1. CaYBiSe4 in #10: r2SCAN + SOC undoped conductivity over relaxation time (600 K) 3.1e-05 ×10¹⁸ per Ω m s, undoped conductivity over relaxation time (900 K) 0.0041 ×10¹⁸ per Ω m s
2. La4N2Se2S in #12: HSE06 + SOC undoped conductivity over relaxation time (900 K) 0.00034 ×10¹⁸ per Ω m s
3. YSc3S6 in #11: r2SCAN + SOC (remark: The undoped crystal's own electrons and holes change the coefficient by 10 μV/K or more up to 10¹⁸ per cm³ at 900 K, and the second set's often at heavier doping and lower temperature too. Those values hang on the gap, and on giving electrons and holes the same relaxation time. r2SCAN usually makes a gap too narrow. HSE06 gives these bands a gap of 1.55 eV) undoped conductivity over relaxation time (best conducting, 600 K) 0.00031 ×10¹⁸ per Ω m s, undoped conductivity over relaxation time (best conducting, 900 K) 0.013 ×10¹⁸ per Ω m s, undoped conductivity over relaxation time (second, 600 K) 0.00027 ×10¹⁸ per Ω m s, undoped conductivity over relaxation time (second, 900 K) 0.013 ×10¹⁸ per Ω m s, undoped conductivity over relaxation time (third, 600 K) 0.00012 ×10¹⁸ per Ω m s, undoped conductivity over relaxation time (third, 900 K) 0.0051 ×10¹⁸ per Ω m s
4. Cs2S3 in Cmc21: r2SCAN + SOC (remark: The undoped crystal's own electrons and holes change the coefficient by 10 μV/K or more up to 10¹⁸ per cm³ at 900 K, and the second set's often at heavier doping and lower temperature too. Those values hang on the gap, and on giving electrons and holes the same relaxation time. r2SCAN usually makes a gap too narrow. HSE06 gives these bands a gap of 2.41 eV; The holes are so heavy that they may hop rather than move in bands, which the calculation assumes) undoped conductivity over relaxation time (a, 900 K) 0.00096 ×10¹⁸ per Ω m s, undoped conductivity over relaxation time (b, 900 K) 9.9e-05 ×10¹⁸ per Ω m s, undoped conductivity over relaxation time (c, 900 K) 0.00052 ×10¹⁸ per Ω m s
5. chalcopyrite copper gallium diselenide in #122: r2SCAN + SOC (remark: The undoped crystal's own electrons and holes change the coefficient by 10 μV/K or more up to 10¹⁸ per cm³ at 600 K and up to 10¹⁹ at 900 K, and the second set's often at heavier doping and lower temperature too. Those values, of which some even have their sign reversed, hang on the gap, and on giving electrons and holes the same relaxation time. r2SCAN usually makes a gap too narrow. HSE06 gives these bands a gap of 1.30 eV) undoped conductivity over relaxation time (300 K) 3e-05 ×10¹⁸ per Ω m s, undoped conductivity over relaxation time (600 K) 0.019 ×10¹⁸ per Ω m s, undoped conductivity over relaxation time (900 K) 0.21 ×10¹⁸ per Ω m s
6. Ba4SrSn5O15 in #123: r2SCAN + SOC undoped conductivity over relaxation time (900 K) 0.00047 ×10¹⁸ per Ω m s
7. GaS2 in #2: r2SCAN + SOC (remark: The undoped crystal's own electrons and holes change the coefficient by 10 μV/K or more up to 10¹⁸ per cm³ at 900 K, and the second set's often at heavier doping and lower temperature too. Those values hang on the gap, and on giving electrons and holes the same relaxation time. r2SCAN usually makes a gap too narrow. HSE06 gives these bands a gap of 2.16 eV) undoped conductivity over relaxation time (900 K) 0.0025 ×10¹⁸ per Ω m s
8. AlSiSe in #166: r2SCAN + SOC undoped conductivity over relaxation time (900 K) 0.0018 ×10¹⁸ per Ω m s
9. Ca3Si9B36C in #160: r2SCAN + SOC undoped conductivity over relaxation time (900 K) 7.8e-05 ×10¹⁸ per Ω m s
10. gamma-GaSe in R3m: HSE06 + SOC undoped conductivity over relaxation time (a, 900 K) 7.6e-05 ×10¹⁸ per Ω m s
11. SrCuSbOSe2 in #11: HSE06 + SOC undoped conductivity over relaxation time (900 K) 0.00032 ×10¹⁸ per Ω m s
12. dithallium tritelluride (Tl2Te3) in #15: r2SCAN + SOC (remark: The undoped crystal's own electrons and holes change the coefficient by 10 μV/K or more up to 10¹⁸ per cm³ at 600 K and up to 10¹⁹ at 900 K, and the second set's often at heavier doping and lower temperature too. Those values, of which some even have their sign reversed, hang on the gap, and on giving electrons and holes the same relaxation time. r2SCAN usually makes a gap too narrow. HSE06 gives these bands a gap of 0.68 eV) undoped conductivity over relaxation time (300 K) 0.00011 ×10¹⁸ per Ω m s, undoped conductivity over relaxation time (600 K) 0.053 ×10¹⁸ per Ω m s, undoped conductivity over relaxation time (900 K) 0.58 ×10¹⁸ per Ω m s